Computed values

r²SCAN gives Cd4Te2SeS (space group I-42m) (remark: signs depend on the cell's orientation) a second-harmonic generation coefficient d14 of 39.7 pm/V. r²SCAN gives orthorhombic SrAl₂(PO₄)₂F₂ (space group P2₁2₁2₁, #19) (remark: signs depend on the cell's orientation) a second-harmonic generation coefficient d14 of -0.05 pm/V. r²SCAN gives orthorhombic Mg₂CdTeSe₂ (space group Cmc2₁, #36) (remark: signs depend on the cell's orientation) a second-harmonic generation coefficient d33 of 11.9 pm/V, a second-harmonic generation coefficient d31 of -5.64 pm/V and a second-harmonic generation coefficient d32 of -5.59 pm/V. r²SCAN predicts that monoclinic Ag₃SnF₇ (space group Cm, #8) (remark: signs depend on the cell's orientation) has a second-harmonic generation coefficient d11 of -4.85 pm/V, a second-harmonic generation coefficient d31 of 3.34 pm/V, a second-harmonic generation coefficient d33 of -1.87 pm/V, a second-harmonic generation coefficient d13 of 1.25 pm/V, a second-harmonic generation coefficient d12 of -1.23 pm/V and a second-harmonic generation coefficient d32 of 1.19 pm/V. r²SCAN gives MgCd3Te4 (space group P-43m) (remark: signs depend on the cell's orientation) a second-harmonic generation coefficient d14 of 42.9 pm/V. r²SCAN predicts that tetragonal ScSnNbO₆ (space group P4₂nm, #102) (remark: signs depend on the cell's orientation) has a second-harmonic generation coefficient d33 of -3.10 pm/V and a second-harmonic generation coefficient d31 of -1.96 pm/V. r²SCAN gives ScGeNbO6 (space group P42nm) (remark: signs depend on the cell's orientation) a second-harmonic generation coefficient d33 of -7.28 pm/V and a second-harmonic generation coefficient d31 of -2.02 pm/V. r²SCAN predicts that trigonal InGaSiF₆ (space group P3m1, #156) (remark: signs depend on the cell's orientation) has a second-harmonic generation coefficient d33 of 2.17 pm/V, a second-harmonic generation coefficient d22 of -0.23 pm/V and a second-harmonic generation coefficient d31 of 0.21 pm/V. r²SCAN gives InSn(BF4)F2 (space group C2) (remark: signs depend on the cell's orientation) a second-harmonic generation coefficient d22 of -3.66 pm/V, a second-harmonic generation coefficient d16 of -0.75 pm/V, a second-harmonic generation coefficient d14 of -0.67 pm/V and a second-harmonic generation coefficient d23 of -0.40 pm/V. r²SCAN predicts that tetragonal Ba₂Ca₂SbAsO (space group I4mm, #107) (remark: signs depend on the cell's orientation) has a second-harmonic generation coefficient d31 of -14.7 pm/V and a second-harmonic generation coefficient d33 of 2.32 pm/V. r²SCAN gives struvite-type RbMgAsO₄·6H₂O (remark: signs depend on the cell's orientation) a second-harmonic generation coefficient d33 of 0.71 pm/V, a second-harmonic generation coefficient d32 of -0.51 pm/V and a second-harmonic generation coefficient d31 of -0.38 pm/V. r²SCAN predicts that orthorhombic Sr₂ScAlO₅ (space group Ima2, #46) (remark: signs depend on the cell's orientation) has a second-harmonic generation coefficient d33 of 0.60 pm/V, a second-harmonic generation coefficient d32 of -0.40 pm/V and a second-harmonic generation coefficient d31 of -0.37 pm/V. r²SCAN gives triclinic Se₂S (space group P1, #1) (remark: signs depend on the cell's orientation) a second-harmonic generation coefficient d23 of 1.28 pm/V, a second-harmonic generation coefficient d13 of -0.99 pm/V, a second-harmonic generation coefficient d31 of 0.71 pm/V and a second-harmonic generation coefficient d12 of -0.35 pm/V. r²SCAN gives cubic Ga₈As₇P (space group F4̄3m, #216) (remark: signs depend on the cell's orientation) a second-harmonic generation coefficient d14 of -96.6 pm/V. r²SCAN predicts that triclinic Lu₃Y₅O₁₂ (space group P1, #1) (remark: signs depend on the cell's orientation) has a second-harmonic generation coefficient d11 of 0.17 pm/V, a second-harmonic generation coefficient d12 of -0.12 pm/V, a second-harmonic generation coefficient d23 of -0.12 pm/V, a second-harmonic generation coefficient d22 of 0.11 pm/V, a second-harmonic generation coefficient d13 of -0.04 pm/V and a second-harmonic generation coefficient d16 of -0.03 pm/V. r²SCAN predicts that CaAl2SiO6 (space group Cc) (remark: signs depend on the cell's orientation) has a second-harmonic generation coefficient d11 of 0.66 pm/V, a second-harmonic generation coefficient d31 of 0.40 pm/V, a second-harmonic generation coefficient d12 of -0.16 pm/V, a second-harmonic generation coefficient d32 of -0.15 pm/V, a second-harmonic generation coefficient d13 of -0.08 pm/V and a second-harmonic generation coefficient d33 of -0.08 pm/V. r²SCAN gives triclinic CeHf₃O₈ (space group P1, #1) (remark: signs depend on the cell's orientation) a second-harmonic generation coefficient d14 of -1.24 pm/V, a second-harmonic generation coefficient d12 of 0.80 pm/V, a second-harmonic generation coefficient d33 of -0.74 pm/V and a second-harmonic generation coefficient d32 of 0.10 pm/V. r²SCAN gives orthorhombic PN₂H (space group P2₁2₁2₁, #19) (remark: signs depend on the cell's orientation) a second-harmonic generation coefficient d14 of -3.65 pm/V. r²SCAN predicts that tetragonal MgCdSe₂ (space group I4̄2d, #122) (remark: signs depend on the cell's orientation) has a second-harmonic generation coefficient d14 of 12.7 pm/V. r²SCAN gives Ag2ZnGeS4 (space group Pmn21) (remark: signs depend on the cell's orientation) a second-harmonic generation coefficient d33 of 28.6 pm/V, a second-harmonic generation coefficient d32 of -11.3 pm/V and a second-harmonic generation coefficient d31 of -0.73 pm/V. r²SCAN predicts that W3MoSe2S6 (space group P3m1) (remark: signs depend on the cell's orientation) has a second-harmonic generation coefficient d33 of -2.06 pm/V, a second-harmonic generation coefficient d31 of -1.97 pm/V and a second-harmonic generation coefficient d22 of -0.99 pm/V. r²SCAN predicts that rhombohedral CdSe (space group R3m, #160) (remark: signs depend on the cell's orientation) has a second-harmonic generation coefficient d33 of 33.5 pm/V, a second-harmonic generation coefficient d31 of -16.1 pm/V and a second-harmonic generation coefficient d22 of 9.25 pm/V. r²SCAN predicts that BiMg2InO6 (space group R3) (remark: signs depend on the cell's orientation) has a second-harmonic generation coefficient d33 of 14.1 pm/V, a second-harmonic generation coefficient d11 of 7.10 pm/V, a second-harmonic generation coefficient d22 of -5.28 pm/V and a second-harmonic generation coefficient d31 of 1.24 pm/V.